DFT results

At the r²SCAN level, SrZrSeO6 in P312 shows a unit-cell volume (9 atoms) of 126.1 Å³ and a volume per atom of 14.01 Å³.
At the PBEsol level, TaNi in No. 123 shows a unit-cell volume (2 atoms) of 27.71 Å³.
At the r²SCAN level, rutile SnO2 shows a unit-cell volume (Z = 2) of 72.54 Å³.
According to SevenNet-0 (machine-learned potential), LaNi4Ga2Al in No. 166 has a unit-cell volume (hexagonal axes) of 367.6 Å³ and a number of formula units Z of 3.